DFT results

1. L12 FePt3 [Pm-3m]: r2SCAN meta-GGA constant-volume heat capacity at 50 K 36.4 J/(mol K), constant-volume heat capacity at 100 K 72.8 J/(mol K), constant-volume heat capacity at 200 K 91.6 J/(mol K), constant-volume heat capacity at 298 K 96.0 J/(mol K), constant-volume heat capacity at 600 K 98.8 J/(mol K), constant-volume heat capacity at 1000 K 99.6 J/(mol K)
2. TiRuIrGa [F-43m]: r2SCAN meta-GGA constant-volume heat capacity at 50 K 18.0 J/(mol K), constant-volume heat capacity at 100 K 54.4 J/(mol K), constant-volume heat capacity at 200 K 84.0 J/(mol K), constant-volume heat capacity at 298 K 92.0 J/(mol K), constant-volume heat capacity at 600 K 97.6 J/(mol K), constant-volume heat capacity at 1000 K 99.2 J/(mol K)